{"compound": "Co3SnY3", "space_group": "No. 63", "method": "DFT (r2SCAN)", "remark": "doubtful: two programs disagree under PBEsol; another spin order may be lower", "magnetic moment per formula unit [μB]": 2.41}
{"compound": "thallous selenite (Tl2SeO3)", "space_group": "No. 36", "method": "DFT (r2SCAN)", "net magnetic moment [μB/formula unit]": 0.00}
{"compound": "K2N4TaV", "space_group": "No. 61", "method": "DFT (r2SCAN)", "magnetic moment per formula unit [μB]": 0.00}
{"compound": "TeO2", "space_group": "P21/c", "method": "hybrid DFT (HSE06)", "total spin moment [μB per formula unit]": 0.00}
{"compound": "BaIn2La", "space_group": "No. 51", "method": "DFT (r2SCAN)", "magnetic moment [μB per formula unit]": 0.00}
{"compound": "GaInS2", "space_group": "No. 31", "method": "DFT (r2SCAN)", "total spin moment [μB/formula unit]": 0.00}
{"compound": "K2Re3Se6", "space_group": "No. 15", "method": "DFT (r2SCAN)", "net moment [μB/formula unit]": 0.00}
{"compound": "CoMgCr4O8", "space_group": "F-43m", "method": "LDA+U", "remark": "not the ground state", "total magnetic moment per formula unit [μB]": 15.00}
{"compound": "In8As7N", "space_group": "F-43m", "method": "r²SCAN+rVV10", "total magnetic moment [μB/formula unit]": 0.00}
{"compound": "CaUHf22O24N16", "space_group": "P1", "method": "r²SCANh", "total spin moment [μB per formula unit]": 0.00}
{"compound": "O10P2SrV2", "space_group": "No. 43", "method": "r²SCAN+U", "remark": "the magnetic order is undecided", "magnetic moment per formula unit [μB]": 2.00}
{"compound": "AlB4Ta", "space_group": "No. 71", "method": "DFT (r2SCAN)", "total magnetic moment [μB per formula unit]": 0.00}
{"compound": "As2Ca12Mg6S9Sb4", "space_group": "No. 12", "method": "r²SCAN+rVV10", "total spin moment [μB/formula unit]": 0.00}
{"compound": "hübnerite (manganese tungsten oxide)", "method": "r²SCAN+U", "total magnetic moment [μB/formula unit]": 0.00}
{"compound": "vanadium(IV) oxychloride (VOCl2)", "space_group": "No. 12", "method": "hybrid DFT (HSE06)", "remark": "another spin order may be lower", "magnetic moment [μB per formula unit]": 1.0}
{"compound": "manganese monoselenide (MnSe)", "space_group": "No. 194", "method": "AM05", "remark": "not the ground state", "total magnetic moment [μB/formula unit]": 3.99}
{"compound": "Mo2Nb2Ta", "space_group": "No. 63", "method": "DFT (r2SCAN)", "total magnetic moment per formula unit [μB]": 0.00}
{"compound": "Al4CoFeIr4Ni2Zr4", "space_group": "No. 121", "method": "DFT (PBEsol)", "remark": "another spin order may be lower", "magnetic moment [μB/formula unit]": 1.58}
{"compound": "yttrium indate (YInO3)", "space_group": "No. 161", "method": "DFT (r2SCAN)", "net moment [μB per formula unit]": 0.00}
{"compound": "gadolinium oxytelluride (Gd2O2Te)", "space_group": "No. 139", "method": "DFT (r2SCAN)", "net moment [μB/formula unit]": 0.00}
{"compound": "Ga3Ge2O14Sr3Ta", "space_group": "No. 150", "method": "hybrid DFT (HSE06)", "net moment [μB per formula unit]": 0.00}
{"compound": "NaYbSiO4", "space_group": "Pnma", "method": "DFT (r2SCAN)", "remark": "the magnetic order is undecided", "total spin moment [μB per formula unit]": 1.00}
{"compound": "InO4W", "space_group": "No. 62", "method": "DFT (r2SCAN)", "magnetic moment [μB per formula unit]": 0.00}
{"compound": "Co2PaZn", "space_group": "No. 225", "method": "DFT (r2SCAN)", "total magnetic moment [μB/formula unit]": 1.2}